triclinic K8MnGa4Al3O20H4 (P1, triclinic) | r²SCAN | unit cell volume (Z = 1): 592.4 Å³
monoclinic HgZnBe2S4 (Pm, monoclinic) | sX-LDA | unit cell volume: 141.4 Å³ | number of formula units Z: 1 | volume per atom: 17.67 Å³
tetragonal Al7FeAg16B8O32 (I-4, tetragonal) | r²SCAN | unit cell volume (128 atoms): 1399 Å³
monoclinic Ir8Ge7B (Pm, monoclinic) | r²SCAN | unit cell volume: 238.1 Å³ | number of atoms in the cell: 16
tetragonal Pt2MnSc (P4/mmm, tetragonal) | PBEsol | unit cell volume: 61.44 Å³ | number of formula units Z: 1
RhPSe (P213) | HSE06 | unit cell volume: 193.8 Å³ | number of formula units Z: 4 | volume per atom: 16.15 Å³
V6IrAu (Pm-3) | r²SCAN | unit cell volume (8 atoms): 110.2 Å³ | volume per atom: 13.78 Å³
Mg6NAsBi2 (Fm-3m) | r²SCAN | unit cell volume (Z = 4): 818.9 Å³ | volume per atom: 20.47 Å³
monoclinic SnGeS4 (Pc, monoclinic) | PBEsol+D3(BJ) | unit cell volume: 274.2 Å³ | number of formula units Z: 2
trigonal Pt2SSe3 (P-3m1, trigonal) | LDA (remark: doubtful: it relaxed to a cell whose proportions differ from the given one's by over 8%) | unit cell volume: 225.5 Å³ | number of formula units Z: 2
rocksalt strontium sulfide (Fm-3m, cubic) | rev-vdW-DF2 | unit cell volume: 217.4 Å³ | number of formula units Z: 4
rhombohedral AlGaNP (R3m, rhombohedral) | MACE-MPA-0 (machine-learned potential) | unit cell volume (hexagonal axes, Z = 3): 190.7 Å³ | volume per atom: 15.89 Å³
rhombohedral NbVCSi (R3m, rhombohedral) | PET-OMat-S (machine-learned potential) | unit cell volume (hexagonal axes): 155.9 Å³ | number of formula units Z: 3 | volume per atom: 12.99 Å³
tetragonal AlPt5 (P4/mmm, tetragonal) | LDA | unit cell volume (Z = 1): 87.15 Å³ | volume per atom: 14.53 Å³
monoclinic Ga3AlMg10Ca2 (C2, monoclinic) | HSE06 | unit cell volume: 751.0 Å³ | number of atoms in the cell: 32
LaYBi (P4/nmm) | GAM | unit cell volume (6 atoms): 206.4 Å³
trigonal MgSr2Br6 (P-31m, trigonal) | HSE06+D3 | unit cell volume (Z = 1): 290.8 Å³
monoclinic Pd3Pt6ScY2 (C2/m, monoclinic) | r2SCAN+SOC | unit cell volume (Z = 2): 400.3 Å³
marcasite-type osmium diphosphide (Pnnm, orthorhombic) | PBE | unit cell volume (Z = 2): 89.74 Å³
orthorhombic GaRuMg (Amm2, orthorhombic) | r²SCAN | unit cell volume (Z = 4): 180.1 Å³ | volume per atom: 15.01 Å³
monoclinic OsPS (P21/c, monoclinic) | r²SCAN | unit cell volume: 182.3 Å³ | number of atoms in the cell: 12 | volume per atom: 15.19 Å³
ilmenite-type zinc metatitanate (R-3, rhombohedral) | r2SCAN+U+rVV10 | unit cell volume (hexagonal axes, Z = 6): 307.5 Å³ | volume per atom: 10.25 Å³
triclinic VTa7Ni4O24 (P1, triclinic) | r2SCAN+U | unit cell volume: 402.5 Å³ | number of formula units Z: 1
cubic tungsten trioxide | PET-MAD-S 1.6 (machine-learned potential) | unit cell volume (4 atoms): 54.68 Å³